Compound & Space group & System & Functional & Remark & Result \\
\hline
Be2MgSe3 & No. 36 & - & r²SCAN+rVV10 & - & ρ_calc 3.93 g/cc; energy relative to competing phases 39 meV/atom; atomisation energy per atom 4.03 eV/atom \\
NaLaHfO4 & P4/nmm & on the lattice of NaLaTiO4 & G0W0+BSE & doubtful & E_b^exc of the direct-exciton ground state 0.800 eV; index of refraction at 589 nm (excitons included) 1.940 \\
ZnRb2H4 & No. 62 & Al substituting for Zn, chemical potential limit: equilibrium with host decomposition phases & r²SCAN with HSE06 band edges & - & ΔE_f(q = +1) with the Fermi energy at the VBM -2.78 eV; ΔE_f(q = 0) with the Fermi energy at the VBM 1.22 eV; ΔE_f(q = -1) with the Fermi energy at the VBM 5.63 eV \\
Zn5Nb4 & No. 139 & - & r2SCAN meta-GGA & - & average interband ε₂ between 800 and 2500 nm 34 \\
Mg3NF3(100)/MoO3(100) & - & - & r²SCAN+rVV10 & - & work of separation W_sep 0.47 J m⁻²; shortest nearest-neighbor distance across the interface 2.14 Å; interface dipole potential -1.46 eV \\
cristobalite-like GeSe2 & I-42d & Ge on Se's site & r²SCAN+rVV10 with HSE06 band edges & further charges may be stable & ZPL energy for electron capture by the +2 charge state 1.53 eV; relaxation energy for electron capture in charge state +2 0.52 eV; average phonon energy for electron capture in charge state +2 17 meV; S (Huang–Rhys, lower bound) for e⁻ capture at q = +2 31.5; classical electron capture barrier for charge state +2 0.49 eV; free-to-bound emission peak (radiative electron capture, initial q = +2) 1.01 eV \\
NiGeO3 & No. 51 & - & r²SCAN+U & - & hole effective mass along [010] 1.4 m₀; hole mass parallel to the c-axis 2.1 m₀; effective mass of holes in the a direction 5.2 m₀ \\
ordered Cs1.5K0.5LiP & No. 6 & - & DFT (PBEsol) & - & softest optical mode frequency at q = 0 (negative if unstable) 39.75 cm⁻¹ \\
GaSc & No. 141 & - & r2SCAN meta-GGA & - & formation energy from the elements -0.7 eV/atom \\
AlZr4N2 & No. 63 & neutral vacancy on the N sublattice, N-rich & r2SCAN meta-GGA & - & energy of formation 4.2 eV \\
ScPt(110)/RbCaF3(100) & - & - & r²SCAN+rVV10 & this method failed a lab check: work of separation & work of separation W_sep 1.18 J m⁻² \\
Ag2HgSiSe3S & Pmn21 & - & r²SCAN+rVV10 & - & ρ_calc 6.08 g/cc; energy relative to competing phases 30 meV/atom; atomisation energy per atom 3.22 eV/atom \\
BiCo4O8 & C2/m & - & r²SCAN+U & - & formation energy from the elements -1.1 eV/atom \\
MoCaF6 & No. 148 & - & r²SCAN+U & - & conduction-band density-of-states effective mass 6.7 m₀; N_c at 300 K 4.3e+20 cm⁻³; splitting between the lowest CB and the next like-spin CB 3.31 eV; opposite-spin CB edge relative to the overall CB minimum 1.13 eV; hole eff. mass 20 m₀; hole DOS effective mass 18 m₀ \\
Fm-3m PbSe(100) on P42/mnm SnO2(100) & - & - & r²SCAN+rVV10 & - & work of separation W_sep 0.43 J m⁻²; shortest nearest-neighbor distance across the interface 2.67 Å; interface dipole potential -1.02 eV \\
Pb2AlTaO6 & Fm-3m & - & r2SCAN meta-GGA & - & softest optical mode frequency at q = 0 (negative if unstable) 13.47 cm⁻¹ \\